Simulation summary

[MS-B86bl] KAsF₆ (potassium hexafluoroarsenate(V)) in R3̄, No. 148: volume of the conventional unit cell (hexagonal axes) = 404.2 Å³, number of formula units Z = 3
[r2SCAN+rVV10] BiGaO2(CO3) in Pnma: volume of the conventional unit cell (32 atoms) = 415.7 Å³
[r2SCAN+U] β-CrRbCl₃: volume of the conventional unit cell = 541.4 Å³, number of atoms in the cell = 20
[DFT (r2SCAN)] In₃AuBa₂ in Cm, No. 8: volume of the conventional unit cell = 373.7 Å³, number of atoms in the cell = 12
[DFT (r2SCAN)] Ti₂CsCP in P4mm, No. 99: volume of the conventional unit cell = 123.1 Å³, number of atoms in the cell = 5
[PET-OMat-S+D3(BJ) (machine-learned potential)] SrSbSe₃ in R3̄, No. 148: volume of the conventional unit cell (hexagonal axes, Z = 6) = 942.8 Å³
[PET-OMAD-S+D3(BJ) (machine-learned potential)] chalcopyrite magnesium germanium diphosphide: volume of the conventional unit cell (16 atoms) = 341.1 Å³
[DFT (r2SCAN)] Os₄GeSi₃ in P2₁, No. 4: volume of the conventional unit cell = 220.6 Å³, number of formula units Z = 2
[DFT (r2SCAN)] CuAu-type BiLi: volume of the conventional unit cell = 47.28 Å³, number of formula units Z = 1, volume per atom = 23.64 Å³
[mBEEF] antifluorite Rb2O in Fm-3m: volume of the conventional unit cell = 321.8 Å³, number of formula units Z = 4
[rev-vdW-DF2] CuAu-ordered GaInP₂ in P4̄m2, No. 115: volume of the conventional unit cell = 92.68 Å³, number of formula units Z = 1
[DFT (PBEsol)] Sn₂Au₂Sr in P4/nmm, No. 129: volume of the conventional unit cell (Z = 2) = 245.6 Å³
[DFT (r2SCAN)] TiNi5P in P4/mmm: volume of the conventional unit cell (7 atoms) = 80.86 Å³
[DFT (r2SCAN)] SnGe in I4̄m2, No. 119: volume of the conventional unit cell = 92.43 Å³, number of formula units Z = 2
[DFT (r2SCAN)] Ga₂SrSi₂ in P3̄m1, No. 164: volume of the conventional unit cell (5 atoms) = 112.0 Å³
[PET-MAD-S 1.6+D3(BJ) (machine-learned potential)] Zr₂Br₅Cl₃ in P1, No. 1: volume of the conventional unit cell = 305.9 Å³, number of atoms in the cell = 10